- BeB2S4 (space group No. 7): r2SCAN meta-GGA volume 14.3 Å³ per atom